DFT results

Calculations on a Cl-on-S substitution (ClS) in ordered Sb₂S₀.₅Se₀.₅Te₂ in R3m, no. 160 (substituted fraction x = 1/4) with HSE06+D3(BJ) yield a calculated E_LUMO − E_HOMO of 0.000 eV.
Calculations on a neutral vacant Ti site (VTi) in ordered Zr₀.₅Ti₀.₅GeTe in P4mm, no. 99 (24-atom supercell) with hybrid DFT (HSE06) yield a calculated E_LUMO − E_HOMO of 0.000 eV.
Calculations on neutral F in an interstitial position (Fᵢ) in lead tin selenide PbSn₅Se₆ in C2/m, no. 12 (36-atom supercell) with hybrid DFT (HSE06) yield a calculated E_LUMO − E_HOMO of 0.000 eV.
Calculations on a Bi-on-Hf substitution (BiHf) (site 2 of 2) in hafnium tin oxide HfSnO₄ in Pmmm, no. 47 (substituted fraction x = 1/4) with DFT (r2SCAN) yield a calculated E_LUMO − E_HOMO of 0.000 eV.
With hybrid DFT (HSE06), we obtain for a Sb-on-Ge substitution (SbGe) (site 2 of 5) in ordered Sn₀.₃₁₂₅Ge₀.₃₁₂₅Si₀.₃₇₅ in Cm, no. 8 (Sb doping level: 20%) a calculated E_LUMO − E_HOMO of 0.000 eV.
Calculations on a Zn-on-Al substitution (ZnAl) (site 5 of 6) in Al₆P₅Sb in P3m1, no. 156 (Zn doping level: 5.56%) with hybrid DFT (HSE06) yield a calculated E_LUMO − E_HOMO of 0.000 eV.
Calculations on a neutral I-on-Hf antisite in Cs2HfBrI5 in I4mm (36-atom cell) with DD-r2SCANH yield a calculated E_LUMO − E_HOMO of 1.967 eV, a net spin magnetization integrated over the cell of 1 μ_B and a maximum local spin moment of 0.334 μ_B.
Calculations on a neutral vacant Sb site (VSb) (site 6 of 6) in gallium aluminum antimonide Ga₅AlSb₆ in Pm, no. 6 (24-atom supercell) with hybrid DFT (HSE06) yield a calculated E_LUMO − E_HOMO of 0.000 eV.
Calculations on a Mn-on-Si substitution (MnSi) in Cu₂ZnSiSe₄ (copper zinc silicon selenide) in Pmn2₁, no. 31 (substituted fraction x = 1/4) with DD-RSH-CAM yield a calculated E_LUMO − E_HOMO of 0.000 eV, a net spin magnetization integrated over the cell of 3 μ_B and a maximum local spin moment of 4.455 μ_B.
With hybrid DFT (HSE06), we obtain for a neutral vacant Al site (VAl) in strontium aluminum telluride SrAl₂Te₄ in Cccm, no. 66 (28-atom supercell) a calculated E_LUMO − E_HOMO of 0.000 eV.
Calculations on a Mn-on-Sb substitution (MnSb) (site 4 of 4) in Sb₄Te₃ in R3̄m, no. 166 (Mn doping level: 12.5%) with PBEsol+SOC (remark: doubtful: the moment doesn't fit the electron count, so bands are partly filled on this k-mesh) yield a calculated E_LUMO − E_HOMO of 0.000 eV.
With hybrid DFT (HSE06), we obtain for Cr substituting for V in Cs2VF6 in Fm-3m (1 in 4) a calculated E_LUMO − E_HOMO of 0.687 eV, a net spin magnetization integrated over the cell of 5 μ_B and a maximum local spin moment of 1.998 μ_B.
Calculations on a neutral Ge-on-Si antisite in Ge4Si in C2/m (30-atom cell) with optB88-vdW yield a calculated E_LUMO − E_HOMO of 0.000 eV.
With DFT (LDA), we obtain for a neutral Sn-on-Te antisite (site 4 of 4) in SnGe3Te4 in Pm (32-atom cell) a calculated E_LUMO − E_HOMO of 0.000 eV.
With hybrid DFT (HSE06), we obtain for a S-on-P substitution (SP) (site 2 of 5) in In₆AlP₅Sb₂ in R3m, no. 160 (S doping level: 5%) a calculated E_LUMO − E_HOMO of 0.000 eV.
With DFT-PBEsol, we obtain for ordered Cd₀.₂₅Hg₀.₃₇₅Zn₀.₃₇₅Te in P4̄, no. 81 a calculated E_LUMO − E_HOMO of 0.184 eV.